Computed values

Q: What does r²SCAN give for K2AuO2 (space group I4/mmm)?
A: The largest local spin moment inside an integration sphere is 0.33 μB.

Task: estimate the r2SCAN+rVV10 result for BaNiO3-type barium titanium selenide.
Answer: density 5.46 g/cc, ΔE vs. competing phases 5 meV/atom, crystal binding energy relative to isolated atoms 4.82 eV/atom and total DOS at the Fermi energy 0.22 per eV per atom

Task: estimate the r²SCAN result for La3Mg11 (space group Immm).
Answer: shortest Mg–Mg distance 2.88 Å and minimum lanthanum–magnesium bond distance d_min 3.49 Å

Task: estimate the r2SCAN with HSE06 band edges result for La incorporated on the Ca sublattice (La_Ca) in Ca2BiVO6 (space group Cmc2_1) (optimal growth conditions for forming the defect).
Answer: formation energy for EF in the middle of the band gap 0.21 eV

Q: What does r²SCAN give for MgSi3 (space group P21/m)?
A: The ΔE vs. competing phases is 69 meV/atom and the crystal binding energy relative to isolated atoms is 3.94 eV/atom.

Task: estimate the r²SCAN result for Nb4NiB (space group P4/mcc).
Answer: electric field gradient Vzz at Nb 7.00 ×10²¹ V/m², (Vxx − Vyy)/Vzz at the Nb site 0.56, unsigned quadrupole coupling constant (QCC) of Nb 54.2 MHz, max. NQR freq. (Nb) 8.79 MHz, electric field gradient Vzz at Ni -0.13 ×10²¹ V/m² and (Vxx − Vyy)/Vzz at the Ni site 0.00

Task: estimate the r²SCAN result for MgRuPtGa (space group F-43m).
Answer: avg. Bader charge (Mg) 1.62 e, avg. Bader charge (Ru) -0.73 e, avg. Bader charge (Pt) -1.47 e and avg. Bader charge (Ga) 0.58 e

Task: estimate the r²SCAN result for YRhSi2 (space group Cmcm).
Answer: electric field gradient Vzz at Y 3.40 ×10²¹ V/m², (Vxx − Vyy)/Vzz at the Y site 0.17, electric field gradient Vzz at Rh 1.11 ×10²¹ V/m² and (Vxx − Vyy)/Vzz at the Rh site 0.07

Q: What does r²SCAN give for Zr2Ir3PtSi4 (space group P-4m2)?
A: The interband part of Im ε(ω) at a photon energy of 3 eV is 14 and the interband part of Im ε(ω) at a photon energy of 5 eV is 10.

Q: What does r2SCAN, for the best-conducting or the mean polarisation give for MnFeP2 (space group Pmc2_1) (remark: above a zero of ε1 at 0.77 eV that is too damped to count)?
A: The lowest plasmon resonance energy (max-conductivity or avg. polarization) is 22.42 eV.

Q: What does r2SCAN+rVV10 give for MgGa2Te4 (space group I-4) (calculated at 600 K)?
A: The κL along a is 1.8 W/(m K), the κL along b is 1.8 W/(m K) and the κ_lat (c axis) is 2.4 W/(m K).

Task: estimate the r2SCAN+SOC result for p-type transport in Rh2UO6 (space group P4_2/mnm) (remark: The undoped crystal's own electrons and holes change the coefficient by 10 μV/K or more up to 10¹⁹ per cm³ at 600 K and up to 10²⁰ at 900 K, and the second set's often at heavier doping and lower temperature too. Those values hang on the gap, and on giving electrons and holes the same relaxation time. r2SCAN usually makes a gap too narrow. HSE06 gives these bands a gap of 1.96 eV).
Answer: thermoelectric power (TEP) at room temperature with doping of 1e+18 per cubic centimetre 692 μV/K, thermoelectric power (TEP) at room temperature with doping of 1e+19 per cubic centimetre 494 μV/K, thermoelectric power (TEP) at room temperature with doping of 1e+20 per cubic centimetre 300 μV/K and thermoelectric power (TEP) at room temperature with doping of 1e+21 per cubic centimetre 131 μV/K

Q: What does r²SCAN give for WFe3Co8Ga4 (space group P4/mmm)?
A: The volume per atom is 12 A^3/atom.

Task: estimate the r2SCAN+rVV10 result for C15H18ClNO (space group P21).
Answer: energy above the convex hull 185 meV/atom, crystal binding energy relative to isolated atoms 4.76 eV/atom and density 1.36 g/cc

Task: estimate the GGA-PBEsol result for KNaAl2Po3Te (space group C2) (remark: doubtful).
Answer: average ε∞ 8.827 and zero-frequency electronic refractive index (directional average) 2.971

Task: estimate the r²SCAN result for V5Al3 (space group I4/mmm).
Answer: crystal binding energy relative to isolated atoms 4.48 eV/atom and density 4.94 g/cc